[HSE06 hybrid DFT] Mn2CoSn (#216): volume of the unit cell = 244.0 Å³, number of formula units Z = 4, volume per atom = 15.25 Å³
[DFT (PBEsol)] AuZnAl4 (#141): volume of the unit cell (Z = 4) = 421.1 Å³
[HISS+SOC] BaPb2N2 (#164): volume of the unit cell (5 atoms) = 110.3 Å³, volume per atom = 22.05 Å³
[DFT (PBEsol)] CTi3O8 (R3m): volume of the unit cell (hexagonal axes, Z = 3) = 708.6 Å³, volume per atom = 19.68 Å³
[HSEsol] Cs2NaAgCl6 (#139): volume of the unit cell (20 atoms) = 579.4 Å³
[r2SCAN meta-GGA] CdTi2Se4 (#12): volume of the unit cell = 315.1 Å³, number of atoms in the cell = 14
[PET-OMAD-S (machine-learned potential)] CaY3Zr2N6 (#12): volume of the unit cell (Z = 2) = 319.0 Å³
[SevenNet-0 (machine-learned potential)] NbS2F (#38): volume of the unit cell = 403.0 Å³, number of formula units Z = 4